We ran HSE06 on Pb on Bi's site in Bi2O3 in P21/c (site 4e at 0.21 0.59 0.07) and found that its transition level above valence band (+1/-1) is 0.62 eV and its transition level below conduction band (+1/-1) is 2.72 eV.